Calculated properties

crystal & symmetry & functional & remark & magnetic moment [μB per formula unit] \\
\hline
monoclinic Bi₈NbO₂₈Ta₃Y₄ & No. 10 & r2SCANh & - & 0.00 \\
Y8AuSb3Te4 & R-3m & r2SCAN+rVV10 & - & 0.89 \\
TiV3Fe4 & P4/mmm & DFT-r2SCAN & - & 2.87 \\
orthorhombic NiP₆Pt₂ & No. 61 & DFT-r2SCAN & - & 0.00 \\
hexagonal NTa₃Te₃ & No. 176 & DFT-r2SCAN & - & 0.00 \\
PrIrSi & P213 & DFT-PBE & 4f moments left out & 0.00 \\
orthorhombic As₂Na₂Pd & No. 63 & DFT-r2SCAN & - & 0.00 \\
rhombohedral F₆HfHg & No. 148 & r2SCAN+U & - & 0.00 \\
tetragonal Mg₂GeO₄ (magnesium orthogermanate) & No. 91 & DFT-r2SCAN & - & 0.00 \\
stannite copper manganese tin sulfide & - & RPBE & other calculations of this phase find no net moment & 4.92 \\
orthorhombic BaBr₃Li & No. 63 & r2SCAN+rVV10 & - & 0.00 \\
orthorhombic Co₃Fe & No. 59 & BEEF-vdW & another spin order may be lower & 4.16 \\
orthorhombic germanium monosulfide & No. 62 & DFT-r2SCAN & - & 0.00 \\
rhombohedral NV₃Zn & No. 166 & DFT-r2SCAN & - & 0.00 \\
Cu2CoGaSe4 & I-42m & v2-sregTM & another spin order may be lower & 2.2 \\
hexagonal Cd₃NiY₁₀ & No. 194 & DFT-PBE & - & 0.00 \\
triclinic Ba₇Bi₂KSbTe₃ & No. 1 & r2SCAN+rVV10 & - & 0.00 \\
tetragonal FeRu₃ & No. 139 & DFT (LDA) & not the ground state & 0.65 \\
orthorhombic Co₃FeNi₆Pt₂ & No. 71 & r2SCAN+rVV10 & another spin order may be lower & 14.02 \\
Rb7KNa4Ce4F24 & P1 & r2SCAN+U & the magnetic order is undecided & 4.0 \\
hexagonal Co₃Zn & No. 187 & r2SCAN+rVV10 & another spin order may be lower & 5.22 \\
monoclinic Au₅Bi₂CoCu₄ & No. 8 & DFT-r2SCAN & not the ground state & 1.93 \\
monoclinic CuSi₂W & No. 8 & DFT-r2SCAN & - & 0.00 \\
orthorhombic BiGaSe₃ & No. 40 & r2SCAN+rVV10 & - & 0.00 \\